Calculated properties

We ran WC on BaTa2F6 [P-31m, No. 162] and found that its mean atomic volume is 14.8 Å3/atom. When La3FeIn [P4mm] is calculated with HSE06 hybrid DFT, the mean atomic volume is 29.4 Å3/atom.